First-principles data

## schafarzikite-type MgSb2O4, Al at the Mg position
r2SCAN with HSE06 band edges results
(1+/0) level relative to the valence band maximum: 3.27 eV
(1+/0) level's depth below the conduction band minimum: 0.15 eV

## ordered MgTe0.5Se0.5 (space group Cm), F at the Se position, site 2a at 0.93 0 0.29
hybrid DFT (HSE06) results
remark: further charges may be stable
(1+/1−) level relative to the valence band maximum: 2.36 eV
(1+/1−) level's depth below the conduction band minimum: 0.65 eV

## diamond cubic Si (space group Fd-3m), vacancy
DFT (r2SCAN) results
remark: the host may rearrange around v_Si(-2)
(1−/2−) level relative to the valence band maximum: 0.79 eV

## Mg6ZrO8 (space group Fm-3m), Nb on Zr's site
hybrid DFT (HSE06) results
remark: The perfect crystal gains by a distortion that a defect or a carrier set off in another calculation, so it is probably unstable at 0 K, and these numbers are for the undistorted form
(1+/0) level relative to the valence band maximum: 4.10 eV
(1+/0) level's depth below the conduction band minimum: 2.11 eV
(0/1−) level relative to the valence band maximum: 5.29 eV
(0/1−) level's depth below the conduction band minimum: 0.93 eV
(1−/2−) level relative to the valence band maximum: 6.19 eV
(1−/2−) level's depth below the conduction band minimum: 0.03 eV

## α-P3N5 (space group C2/c), interstitial N
r2SCAN with HSE06 band edges results
remark: further charges may be stable
(1+/0) level relative to the valence band maximum: 1.83 eV
(1+/0) level's depth below the conduction band minimum: 3.22 eV
(0/1−) level relative to the valence band maximum: 2.67 eV
(0/1−) level's depth below the conduction band minimum: 2.39 eV
(1−/3−) level relative to the valence band maximum: 2.73 eV
(1−/3−) level's depth below the conduction band minimum: 2.32 eV

## Cu2P7 (space group C2/m), Ge at the P position, site 8j at 0.12 0.34 0.17
r2SCAN with HSE06 band edges results
(0/1−) level relative to the valence band maximum: 0.05 eV
(0/1−) level's depth below the conduction band minimum: 1.24 eV

## Ag4Rb2S3 (space group C2/m), Ag vacancy defect, site 4i at 0.49 0 0.63
r2SCAN with HSE06 band edges results
(0/1−) level relative to the valence band maximum: 0.03 eV
(0/1−) level's depth below the conduction band minimum: 0.91 eV

## Rb2TbYO4 (space group P-3m1), interstitial H
r2SCAN with HSE06 band edges results
remark: 4f levels left out
(1+/1−) level relative to the valence band maximum: 3.57 eV
(1+/1−) level's depth below the conduction band minimum: 1.74 eV

## Ba3ZnNb2O9 (space group P-3m1), W on Nb's site
r2SCAN with HSE06 band edges results
remark: further charges may be stable
(1+/0) level relative to the valence band maximum: 3.64 eV
(1+/0) level's depth below the conduction band minimum: 0.71 eV

## wurtzite BeTe (space group P63mc), Li at the Be position
DD-RSH-CAM results
(0/1−) level relative to the valence band maximum: 0.12 eV
(0/1−) level's depth below the conduction band minimum: 3.03 eV

## GaIn2BiS6 (space group P21/m), In antisite on the Bi site
r2SCAN+rVV10 with HSE06 band edges results
remark: further charges may be stable
(0/1−) level relative to the valence band maximum: 1.98 eV
(0/1−) level's depth below the conduction band minimum: 0.74 eV
(1−/2−) level relative to the valence band maximum: 2.25 eV
(1−/2−) level's depth below the conduction band minimum: 0.47 eV

## monoclinic Cu2SiS3, Cu antisite on the Si site
hybrid DFT (HSE06) results
remark: further charges may be stable
(1−/2−) level relative to the valence band maximum: 1.02 eV
(1−/2−) level's depth below the conduction band minimum: 1.44 eV
(2−/3−) level relative to the valence band maximum: 1.95 eV
(2−/3−) level's depth below the conduction band minimum: 0.51 eV

## hydrogenated amorphous silicon, with 10% H, B on Si's site, mean over sites
DFT (r2SCAN) results
remark: the same calculation in HSE06 failed its lab check in oxides; a learned potential made the glass
(0/1−) level relative to the valence band maximum: 0.28 eV

## zincblende GaSb, Sb vacancy defect
DFT (r2SCAN) results
remark: v_Sb can rearrange into a lower defect; at or just beyond a band edge in HSE06
(3+/1+) level relative to the valence band maximum: -0.31 eV

## AlYF6 (space group Fm-3m), F vacancy defect
r2SCAN with HSE06 band edges results
(1+/0) level relative to the valence band maximum: 7.08 eV
(1+/0) level's depth below the conduction band minimum: 2.48 eV
(0/1−) level relative to the valence band maximum: 8.26 eV
(0/1−) level's depth below the conduction band minimum: 1.31 eV

## Nb6LiCl19 (space group Pmma), Nb vacancy defect, site 4j at 0.19 0.5 0.28
hybrid DFT (HSE06) results
remark: further charges may be stable
(0/1−) level relative to the valence band maximum: 1.24 eV
(0/1−) level's depth below the conduction band minimum: 0.44 eV